- Ge3Si (Pmma): rVV10 unit cell volume 186.0 Å³, number of atoms in the cell 8, volume per atom 23.25 Å³